DFT results

Q: What does DFT (r2SCAN) give for YCuSn in P63mc?
A: The reflectance (450 nm) is 47 %, the reflectance (550 nm) is 57 %, the reflectance (633 nm) is 60 % and the reflectance (650 nm) is 59 %.

Task: estimate the DFT (r2SCAN) result for an Ag contact on InP(001).
Answer: interface energy 0.76 J/m²

Q: What does DFT (r2SCAN) give for the CoCrO3 (10-14) surface in R-3?
A: The surface energy is 1.97 J/m2.

Q: What does r2SCAN+rVV10 with HSE06 band edges give for WS2(0001) grown on hexagonal MoTe2(0001)?
A: The valence offset (film less substrate) is -0.0911 eV and the conduction offset (film less substrate) is 0.204 eV.